First-principles data

- Mn2Pd2Au3 in C2/m: DFT (r2SCAN) 46 component of the elastic stiffness tensor in Voigt notation 6.0 GPa
- Y3ONS2 in C2/m: DFT (r2SCAN) high-frequency relative permittivity 5.46, ε0 − ε∞ 8.58, refractive index 2.34, Δn 0.059, sub-bandgap reflectance 0.161, electronic polarizability 19.4 Å³ per formula unit